compound & symmetry & method & result \\
\hline
SnGeS$_{3}$ & P2$_{1}$/c, no. 14 & PBE+D3 & volume of the unit cell (20 atoms) 477.4 Å³ \\
zirconium titanium vanadium nitride (ZrTiVN$_{3}$) & P3m1, no. 156 & r2SCAN meta-GGA & cell volume V (Z = 1) 60.47 Å³; volume per atom 10.08 Å³ \\
NaCl-type hafnium carbide & - & optB88-vdW & cell volume (Z = 4) 100.8 Å³; volume per atom 12.60 Å³ \\
erbium manganese silicide (ErMnSi) & Pnma, no. 62 & r2SCAN meta-GGA & volume of the unit cell (12 atoms) 222.1 Å³ \\
Ge$_{3}$Zr$_{2}$HfO$_{9}$ & P$\bar{3}$m1, no. 164 & GGA-PBE & volume of the conventional unit cell 218.9 Å³; number of formula units Z 1 \\
In2S3 & Fddd & GGA-PBEsol & unit cell volume (Z = 16) 1812 Å³ \\
MgNb$_{2}$Ir$_{2}$ intermetallic & P4/mbm, no. 127 & PET-OMat-S (machine-learned potential) & unit-cell volume (10 atoms) 176.4 Å³ \\
Mn$_{2}$Fe$_{4}$PdPtCo$_{4}$ & C2/m, no. 12 & MACE-MPA-0 (machine-learned potential) & unit cell volume (Z = 2) 305.8 Å³ \\